Simulation summary

[DFT-r2SCAN] triclinic CaGe2O5, -2% biaxial strain in the (100) plane: minimum optical phonon frequency ω_min at the Γ point (imaginary modes negative) = 105.3 cm^-1
[r²SCAN+D3(BJ)] ordered WS0.75Se1.25 (P3m1, No. 156): minimum optical phonon frequency ω_min at the Γ point (imaginary modes negative) = 16.13 cm^-1